First-principles data

When V$_{4}$NaO$_{8}$ (Cm) is calculated with the RPA on the spins' coupling (on r2SCAN+U's orbitals) (remark: too small to rank the orders), the E$_{AFM}$ − E$_{FM}$ (RPA) is 2 meV per magnetic atom.